Simulation summary

Q: What does HSE06 with independent particles give for F₆Mn₂Sr (P-31m)?
A: The Abbe number on HSE06's bands is 85.3, the electronic permittivity by independent particles on HSE06's bands is 2.06 and the absorption coefficient at 193 nm on HSE06's bands is 1.11 per μm.